First-principles data

MgRhAsO6 (space group P-31c) by DFT (r2SCAN) → G 79.8 GPa, tensile modulus 202 GPa, Poisson's ratio ν 0.27, mass per unit volume 5.29 g/cm³, modulus of hydrostatic compression 132 GPa, universal anisotropy index (5G_V/G$_{R}$ + K$_{V}$/K$_{R}$ − 6) 0.63
Y$_{3}$Ni$_{2}$In$_{3}$ (space group P$\bar{6}$2m) by DFT (r2SCAN) → G 32.9 GPa, tensile modulus 86.5 GPa, Poisson's ratio ν 0.32, mass per unit volume 6.87 g/cm³, modulus of hydrostatic compression 77.4 GPa, universal anisotropy index (5G_V/G$_{R}$ + K$_{V}$/K$_{R}$ − 6) 0.68